Simulation summary

1. tantalum tungsten germanide (TaWGe) (P31m, No. 157), hafnium substitutional on tantalum, 1 of 9 replaced: DFT-PBEsol density of electronic states g(E) within roughly 0.4 eV on either side of the Fermi level 0.450 states/eV per atom
2. lanthanum bismuth copper oxide (La₃BiCu₂O₈) (P4mm, No. 99): DFT-r2SCAN Fermi-level DOS including spin-orbit effects 0.05 per eV per atom
3. BaBOF3 (P21/c), electrons: r²SCAN + spin-orbit coupling max. power factor/τ (T = 600 K) 18 ×10¹⁰ W/(m K² s), max. power factor/τ (T = 900 K) 30 ×10¹⁰ W/(m K² s)
4. TiRu (100) [Pm-3m] on ScN (100) [Fm-3m]: r²SCAN+rVV10 with HSE06 band edges (remark: this method failed a lab check: a barrier's change between two metals on one substrate) barrier height ΦBn -0.07 eV, barrier height ΦBp 1.00 eV